Calculated properties

triclinic OsBr₅Cl [P1̄] by r2SCAN+rVV10 => mean Bader charge (Os) 1.17 e, mean Bader charge (Br) -0.16 e, mean Bader charge (Cl) -0.38 e
PbP6N12H4 [Fmm2] by DFT-HSE06 => calculated least direct gap 5.08 eV, calculated band gap with spin-orbit coupling 4.21 eV, calculated least direct gap with spin-orbit coupling 4.35 eV
khatyrkite (Al₂Cu), substitutional Ta on the Cu site (Ta_Cu), 25% Ta-doped by DFT (LDA) => density of states within about 0.4 eV of the Fermi level 0.410 states/eV per atom
orthorhombic Sb₃AsS₆ [Pmc2₁] by r2SCAN and r2SCAN+rVV10 (remark: signs depend on the cell's orientation) => Pockels coefficient (r51) -35.4 pm/V, Pockels coefficient (r42) 6.27 pm/V, Pockels coefficient (r23) 1.04 pm/V, Pockels coefficient (r33) 0.93 pm/V, Pockels coefficient (r13) -0.32 pm/V
Tl4GeSiSe6 [P1] by r2SCAN+rVV10 => energy above hull 0.0 meV/atom, cohesive energy 3.36 eV/atom, density 6.70 g/cm³, formation energy with spin-orbit coupling -0.442 eV/atom
monoclinic Ca₂Ni₃O₈ [C2/m], start: r²SCAN by GW (G0W0 from r2SCAN) => calculated band gap 2.0 eV
cubic Al₅S₈ [F4̄3m] by DFT-r2SCAN => states at the Fermi level 0.37 per eV per atom
orthorhombic La₂PdAg₂ [Amm2] by DFT-r2SCAN => electrons per atom (filled shells, La 5d) 2.2, band centre from the Fermi level (filled shells, La 5d) -2.02 eV, electrons per atom (filled shells, La 4f) 0.2, band centre from the Fermi level (filled shells, La 4f) -2.04 eV, electrons per atom (filled shells, Pd 4d) 9.3, band centre from the Fermi level (filled shells, Pd 4d) -3.12 eV
orthorhombic Zr₂PtCuAl₄ [Amm2] by DFT (LDA) (remark: doubtful: it includes the strain energy of another functional's geometry) => formation energy -0.7 eV/atom
monoclinic PbSn₅S₆ [C2/m] by DFT-r2SCAN => formation energy -0.4 eV/atom
tetragonal MgPt₆Al [P4/mmm] by DFT-r2SCAN => absorption of a small sphere in water (400 to 700 nm) 11 μm²/μm³, absorption of a small sphere in water (700 to 1350 nm) 4.7 μm²/μm³
perovskite NdScO₃ by DFT-r2SCAN => electron density of states mass 3.1 m_e, effective density of conduction states at 300 K 1.3e+20 per cm³, distance to the next conduction band 0.02 eV, hole mass 2.4 m_e, hole density of states mass 4.3 m_e, effective density of valence states at 300 K 2.3e+20 per cm³
tetragonal TiTaN₂ [P4/mmm], (110) slab, top layer TiTaN₂, then TiTaN₂ by DFT-r2SCAN => work function 2.9 eV
monoclinic CuScSe₂ [C2/m] by DFT-r2SCAN => electron mass (at 16° from the normal to the bc plane) 0.31 m_e, electron mass (along b) 0.50 m_e, electron mass (at 16° from c) 1.7 m_e
orthorhombic Sc₂CoAs [Amm2], under biaxial strain of -2.4% in the (010) plane by DFT-HSE06 => calculated band gap 0.0 eV
orthorhombic Zn(NH₃)CO₃ [Pna2₁] by r2SCAN+rVV10 with HSE06 band edges (remark: only lower bounds) => p type limit above valence band 1.73 eV, n type limit below conduction band 1.57 eV
cubic Ge(SeO₃)₂ [Pa3̄], substitutional Al on the Ge site (Al_Ge) by r2SCAN with HSE06 band edges => zero phonon line (electron capture at charge 0) 3.79 eV, relaxation energy (electron capture at charge 0) 1.10 eV, mean phonon energy (electron capture at charge 0) 65 meV, lower bound on the Huang Rhys factor (electron capture at charge 0) 17.0, classical barrier to nonradiative capture (electron capture at charge 0) 1.63 eV, emission peak if radiative (electron capture at charge 0) 2.68 eV
monoclinic Cs₃AlTe₃ [P2₁/c], temp. 300 K by r2SCAN+rVV10 => lattice thermal conductivity (a) 0.24 W/(m K), lattice thermal conductivity (b) 0.19 W/(m K), lattice thermal conductivity (c) 0.24 W/(m K)
Ba2MgSb2 [Ibam] by r2SCAN+rVV10 => mean Bader charge (Ba) 1.31 e, mean Bader charge (Mg) 1.51 e, mean Bader charge (Sb) -2.06 e
Sr2CuO2Cl2 [I4/mmm] by DFT-HSE06 (remark: in its own antiferromagnetic order) => magnetic moment 0.0 μB/atom
monoclinic Si(SO₄)₂ [C2/m] by r2SCAN+rVV10 => electron effective mass 0.69 m_e
cubic In₇AlP₈ [F4̄3m], substitutional Mg on the In site (Mg_In), 24g site at (0.0, 0.25, 0.25) by DFT-HSE06 => transition level above valence band (0/-1) 0.06 eV, transition level below conduction band (0/-1) 1.64 eV
rhombohedral BiSiSe₃ [R3̄], substitutional As on the Se site (As_Se) by DFT-HSE06 => transition level above valence band (0/-1) 0.02 eV, transition level below conduction band (0/-1) 1.28 eV
hexagonal Sc₃Al [P6₃/mmc] by DFT-r2SCAN => bulk modulus 68 GPa